Compound	Space group	System	Theory	Remark	Formation energy (E_F = E_g/2) [eV]
X2-LSO	-	V_O defect, Wyckoff site 8f, x = 0.09, y = 0.49, z = 0.14, optimal growth conditions for forming this defect	r2SCAN with HSE06 band edges	further charges may be stable	0.53
MgCdSi2As4	I-4	Si on Mg's site, in the growth that favours it most	r2SCAN with HSE06 band edges	-	1.72
ordered In0.5Al0.5N	Pmc21, orthorhombic	Al_i defect, assuming phase equilibrium with the bulk decomposition products	r2SCAN with HSE06 band edges	further charges may be stable	4.04
barium calcium gallium oxide (BaCaGa4O8)	Imm2, orthorhombic	Ca_Ba defect, Δμ at the growth limit of lowest defect ΔH_f	r2SCAN with HSE06 band edges	-	0.77
Pb2ZrTiO6 (PZT 50/50)	P4mm, tetragonal	H_i defect, Δμ at the growth limit of lowest defect ΔH_f	r2SCAN with HSE06 band edges	-	0.49
rhombohedral perovskite BiAlO3	-	H_i defect, Δμ at the growth limit of lowest defect ΔH_f	r2SCAN with HSE06 band edges	-	0.97
orthorhombic MgSiN2	Pna21	C on N's site, site 4a at 0.11 0.16 0.42, in the growth that favours it most	r2SCAN with HSE06 band edges	-	1.19
SrSn3S4	Pm	interstitial H, in the growth that favours it most	r2SCAN+rVV10 with HSE06 band edges	-	1.73
cubic BaF2	Fm-3m	Sr on Ba's site, in the growth that favours it most	r2SCAN with HSE06 band edges	-	0.00
YScSe3	C2/m	N on Se's site, site 8j at 0.24 0.16 0.25, in the growth that favours it most	r2SCAN+rVV10 with HSE06 band edges	-	1.60
AgIn3P2Te2	P-4m2	Te on P's site, in the growth that favours it most	r2SCAN+rVV10 with HSE06 band edges	-	0.31
strontium phosphide (SrP3)	C2/m, monoclinic	Ge_P defect, Wyckoff position 4i (0.42, 0, 0.13), at the chemical potential limit that most favours the defect	r2SCAN with HSE06 band edges	-	0.45
TeO3 (tellurium trioxide)	R-3c, rhombohedral	Te_i defect, assuming phase equilibrium with the bulk decomposition products	r2SCAN with HSE06 band edges	-	1.41
Sr3B2S6	C2/c	N on S's site, site 8f at 0.07 0.2 0.93, in the growth that favours it most	r2SCAN with HSE06 band edges	-	3.27
Ti2Ni2AlBi	I-42d	Bi vacancy, in the growth that favours it most	r2SCAN with HSE06 band edges	-	3.97
calcium magnesium germanide (CaMgGe)	Pnma, orthorhombic	Tm_Ca defect, Δμ at the growth limit of lowest defect ΔH_f	r2SCAN with HSE06 band edges	further charges may be stable	0.40
LaPdBi	F-43m	Sb on Bi's site, in the growth that favours it most	r2SCAN+rVV10 with HSE06 band edges	-	0.07
Sr2ZnP2	Cmc21	interstitial Sr, in the growth that favours it most	r2SCAN+rVV10 with HSE06 band edges	further charges may be stable	2.19
Pb4Zr3TiO12 (PZT 75/25)	I4mm, tetragonal	V_O defect, Wyckoff 8d, x = 0.24, y = 0, z = 0.82, optimal growth conditions for forming this defect	r2SCAN with HSE06 band edges	further charges may be stable; The perfect crystal gains by a distortion that a defect or a carrier set off in the larger supercell, so it is probably unstable at 0 K, and these numbers are for the undistorted form	0.21
indium titanium oxide (In2Ti2O7)	C2/m, monoclinic	Ti_In defect, Δμ at the growth limit of lowest defect ΔH_f	r2SCAN with HSE06 band edges	further charges may be stable	-0.69
AuAsS	Pca21	P on S's site, in the growth that favours it most	r2SCAN+rVV10 with HSE06 band edges	-	0.66
cadmium beryllium selenide (CdBe2Se3)	Fdd2, orthorhombic	Se_Cd defect, Δμ at the growth limit of lowest defect ΔH_f	r2SCAN with HSE06 band edges	further charges may be stable	1.62
bismuth scandium gallium oxide (Bi2ScGaO6)	P21/c, monoclinic	V_O defect, Wyckoff position 4e (0.15, 0.19, 0.45), at the chemical potential limit most favorable to the defect	r2SCAN with HSE06 band edges	further charges may be stable	1.35
Ga4As3P	P-43m	As on Ga's site, in the growth that favours it most	r2SCAN with HSE06 band edges	further charges may be stable	1.75
Cd2TeSe	I-42d	interstitial Se, in the growth that favours it most	r2SCAN+rVV10 with HSE06 band edges	further charges may be stable	1.75
rubidium antimonide (RbSb2)	C2/m, monoclinic	Sn_Sb defect, Wyckoff position 4i (0.1, 0, 0.61), at the chemical potential limit that most favours the defect	r2SCAN+rVV10 with HSE06 band edges	-	0.12
CdAl4As4Se	R3m	Se vacancy, in the growth that favours it most	r2SCAN with HSE06 band edges	further charges may be stable	1.05
Sn2P2Se6 (tin selenohypodiphosphate)	P21/c, monoclinic	S_Se defect, Wyckoff position 4e (0.1, 0.19, 0.94), at the chemical potential limit most favorable to the defect	r2SCAN+rVV10 with HSE06 band edges	further charges may be stable	-0.06
Ag2CdSnSeS3	Cm, monoclinic	Nd_Cd defect, Δμ at the growth limit of lowest defect ΔH_f	r2SCAN+rVV10 with HSE06 band edges	-	1.30
stannite Cu2HgSiTe4	I-42m, tetragonal	V_Cu defect, Δμ at the growth limit of lowest defect ΔH_f	r2SCAN+rVV10 with HSE06 band edges	-	0.03
KCu2NbSe4	Ama2	interstitial Se, in the growth that favours it most	r2SCAN+rVV10 with HSE06 band edges	-	0.36
CuHg2BS4	I-4, tetragonal	La_Hg defect, 2c site (0, 0.5, 0.25), most favorable growth conditions for this defect	r2SCAN with HSE06 band edges	-	1.10